{"formula": "tetragonal NiTc₂O₆", "sg": "P4₂/mnm, #136", "xc": "r2SCAN+U", "mass density [g/cc]": 6.14, "energy relative to the most stable decomposition products [meV atom⁻¹]": -3, "DOS at EF [per eV per atom]": 0.11}
{"formula": "tetragonal BaMg₄SiAs₂", "sg": "P4/mmm, #123", "xc": "r2SCAN+rVV10", "mass density [g/cc]": 3.57, "energy relative to the most stable decomposition products [meV atom⁻¹]": 28, "cohesive energy (E_coh) [eV per atom]": 3.32}
{"formula": "tetragonal SrCoReO₆", "sg": "P4/nmm, #129", "xc": "r2SCAN+U", "mass density [g/cc]": 6.13, "energy relative to the most stable decomposition products [meV atom⁻¹]": 131}
{"formula": "V4Rh7Ga4", "sg": "P-43m", "xc": "DFT-r2SCAN", "mass density [g/cc]": 9.35, "energy relative to the most stable decomposition products [meV atom⁻¹]": 89, "cohesive energy (E_coh) [eV per atom]": 5.06, "DOS at EF [per eV per atom]": 1.00}
{"formula": "trigonal Nb₃Cl₈ (triniobium octachloride)", "sg": "P3m1, #156", "xc": "r2SCAN+rVV10", "mass density [g/cc]": 3.82, "energy relative to the most stable decomposition products [meV atom⁻¹]": -43, "cohesive energy (E_coh) [eV per atom]": 4.45, "experiment": "Nb3Cl8 (hexagonal, P-3m1): density = 3.87 g/cm³ (X-ray density)"}
{"formula": "BeScSiO4(OH)", "sg": "P21/c", "xc": "r2SCAN+rVV10", "mass density [g/cc]": 3.10, "energy relative to the most stable decomposition products [meV atom⁻¹]": 17, "cohesive energy (E_coh) [eV per atom]": 6.25}
{"formula": "ZrTcP", "sg": "Pnma", "xc": "DFT-r2SCAN", "mass density [g/cc]": 7.80, "cohesive energy (E_coh) [eV per atom]": 6.20, "DOS at EF [per eV per atom]": 0.427}
{"formula": "hexagonal SrPd₅", "sg": "P6/mmm, #191", "xc": "DFT-PBEsol", "mass density [g/cc]": 9.49, "DOS at EF [per eV per atom]": 0.88, "experiment": "density = 9.266 g/cm³ (Cu5Ca type)"}